rVV10 run on C₁₇H₁₅NO₄ in P1 (remark: doubtful: the cell isn't fully relaxed) finished: volume of the unit cell (Z = 1) = 342.2 Å³, volume per atom = 9.249 Å³
r2SCAN run on Zr6As2O in C2/m finished: unit cell volume (18 atoms) = 333.4 Å³
PBEsol run on BaSrMgIn in F-43m finished: volume of the unit cell (Z = 4) = 562.9 Å³, volume per atom = 35.18 Å³
LDA run on Ni₃Ga in I4/mmm finished: cell volume V (Z = 2) = 85.64 Å³, volume per atom = 10.71 Å³